Simulation summary

Calculations on K5InTe4 [I-4] with r2SCAN+rVV10 yield a conventional cell volume (Z = 2) of 889.4 Å³ and a volume per atom of 44.47 Å³.

With r2SCAN+rVV10, we obtain for rock salt NaCl a conventional cell volume (Z = 4) of 172.6 Å³.

Calculations on Al8P3As2Sb3 [P3m1] with PET-MAD-S 1.6 (machine-learned potential) yield a conventional cell volume of 389.2 Å³ and a number of formula units Z of 1.

With DFT-PBEsol, we obtain for GaInN2 [I-42d] a conventional cell volume (16 atoms) of 212.7 Å³.